ordered CaZnSe0.5Te1.5 in Cm by HSE (remark: doubtful: it includes the strain energy of another functional's geometry) -> E_f -1.15 eV per atom
Cs3ZnH5 in I4/mcm, K substituting for Cs (K_Cs), Wyckoff position 8h (0.18, 0.68, 0) by HSE -> trap level Et − Ev (2+/0) 0.96 eV, trap depth Ec − Et (2+/0) 2.75 eV